r²SCAN+rVV10 predicts that Ga2 Se4 Te1(110) surface (I4/m) (a half-occupied layer of Te termination above Se, from the bulk band edges) has a surface ionisation energy of 5.4 eV. r²SCAN with HSE06 band edges gives an Er substitutional on Ag in triclinic Ag$_{2}$Mo$_{2}$O$_{7}$ (No. 2) (site 2i at 0.23 0.73 0.54) (remark: further charges may be stable) a zero-phonon line for hole capture in charge state +1 of 2.15 eV, a lattice relaxation energy for hole capture by the +1 charge state of 0.61 eV, an average phonon energy for hole capture in charge state +1 of 73 meV, a classical hole capture barrier from the configuration coordinate diagram (initial charge +1) of 0.98 eV, a peak photon energy emitted if hole capture by the +1 charge state is radiative of 1.54 eV and an emission FWHM at 300 K for hole capture in charge state +1 of 0.53 eV.